DFT results

[isotropic Eliashberg theory in PBEsol] Nb₃N₄ [P-6m2, #187]: superconducting temperature by isotropic Eliashberg theory = 7.3 K